Computed values

F12Fr4Hg3Rb in Im-3m, cubic by r2SCAN → on-site magnetic moment m_Hg 0.11 μB
Cl5InNp in C2/c, monoclinic by r2SCAN+U → on-site magnetic moment m_Np 2.87 μB
Ga2MnV in P4/mmm, tetragonal by r2SCAN → on-site magnetic moment m_V -1.06 μB, on-site magnetic moment m_Mn 3.57 μB
RbIn2MoF8 in C2/m by r2SCAN+U → on-site magnetic moment m_Mo 1.73 μB